Simulation summary

At the r2SCAN level, In6AlP7 (R3m) shows a volume of the unit cell (hexagonal axes, Z = 3) of 1048 Å³.
At the r²SCAN+rVV10 level, CsCr2S2F (P4/mmm) shows a volume of the unit cell (6 atoms) of 126.4 Å³.
According to r2SCAN, Sr2PdH3 (Immm) has a volume of the unit cell of 202.6 Å³ and a number of atoms in the cell of 12.
At the PBE+U level, InFe3O6 (C2/m) shows a volume of the unit cell of 247.6 Å³ and a number of atoms in the cell of 20.
According to r2SCAN, Rb2MgMoO2(PO4)2 (P1) has a volume of the unit cell of 930.6 Å³, a number of atoms in the cell of 64 and a volume per atom of 14.54 Å³.
According to PBEsol, Mg2SnGeO6 (R3) has a volume of the unit cell (hexagonal axes) of 311.2 Å³ and a number of atoms in the cell of 30.
At the rVV10 level, LuAt3 (Cmcm) shows a volume of the unit cell of 663.2 Å³ and a number of atoms in the cell of 16.
According to r²SCAN+rVV10, LaMgGeSb (P4/nmm) has a volume of the unit cell of 204.4 Å³ and a number of atoms in the cell of 8.
At the HSE12 level, Li10ZnAgCu2 (C2) shows a volume of the unit cell of 451.2 Å³ and a number of formula units Z of 2.
At the r2SCAN level, NaAgMgSiTe4 (I-4) shows a volume of the unit cell of 526.1 Å³, a number of atoms in the cell of 16 and a volume per atom of 32.88 Å³.
According to GFN1-xTB (tight binding), Al2PAs (P-4m2) has a volume of the unit cell (4 atoms) of 85.79 Å³ and a volume per atom of 21.45 Å³.
According to r2SCAN, magnesium superoxide (Mg(O2)2) (P42212) has a volume of the unit cell of 110.7 Å³ and a number of atoms in the cell of 10.
At the r2SCAN level, Ga2Al3Sb5 (Cm) shows a volume of the unit cell of 585.7 Å³ and a number of atoms in the cell of 20.
At the PBEsol level, Pt6CuSb (Fm-3m) shows a volume of the unit cell of 488.1 Å³ and a number of atoms in the cell of 32.
At the PBEsol level, Ti4CN (Cmmm) shows a volume of the unit cell (12 atoms) of 149.1 Å³.
At the r2SCAN level, CuGaW2O8 (C2/c) shows a volume of the unit cell (48 atoms) of 517.8 Å³.
At the PET-OMat-S (machine-learned potential) level, Cs2LiGaCl6 (P4/mmm) shows a volume of the unit cell of 285.8 Å³ and a number of formula units Z of 1.
At the HSE06 level, hexagonal MnCoGe (P63/mmc) shows a volume of the unit cell (6 atoms) of 79.68 Å³.
According to SCAN+rVV10, rhombohedral Sb2Te3 (R-3m) has a volume of the unit cell (hexagonal axes, 15 atoms) of 484.4 Å³ and a volume per atom of 32.29 Å³.
According to LDA, PbSn (R-3m) has a volume of the unit cell (hexagonal axes, 6 atoms) of 169.4 Å³.
At the r2SCAN level, CsRhGe (P4/nmm) shows a volume of the unit cell of 223.6 Å³, a number of formula units Z of 2 and a volume per atom of 37.26 Å³.
According to SevenNet-0 (machine-learned potential), CoNi2 (Fm-3m) has a volume of the unit cell of 156.0 Å³ and a number of atoms in the cell of 12.
According to MACE-MPA-0 (machine-learned potential), Ir2Co8NiPt (C2) has a volume of the unit cell (Z = 2) of 292.1 Å³.
According to r2SCAN, La2Rh2Cu (C2/c) has a volume of the unit cell of 425.6 Å³, a number of formula units Z of 4 and a volume per atom of 21.28 Å³.
At the TPSS level, SrPdO3 (P63mc) shows a volume of the unit cell (10 atoms) of 142.1 Å³.
At the PET-OMat-S (machine-learned potential) level, Cs4K4Te3Se (I4mm) shows a volume of the unit cell of 1131 Å³ and a number of formula units Z of 2.
At the r²SCAN+rVV10 level, AuInMoS4 (Pc) shows a volume of the unit cell (Z = 6) of 911.8 Å³.
According to MACE-MPA-0+D3(BJ) (machine-learned potential), Mg3ZnO4 (P3m1) has a volume of the unit cell (8 atoms) of 95.47 Å³ and a volume per atom of 11.93 Å³.
According to WC, ScGaSe2Te (Imm2) has a volume of the unit cell (Z = 2) of 253.1 Å³.
According to MACE-MPA-0 (machine-learned potential), Ti2NiAu (P4mm) has a volume of the unit cell (4 atoms) of 61.06 Å³.
According to r²SCAN+rVV10, Li2CaSiTe4 (I-42m) has a volume of the unit cell (Z = 2) of 455.2 Å³.
At the PET-OMat-S (machine-learned potential) level, lithium aluminum diselenide (LiAlSe2) (R3m) shows a volume of the unit cell (hexagonal axes, Z = 3) of 284.5 Å³ and a volume per atom of 23.71 Å³.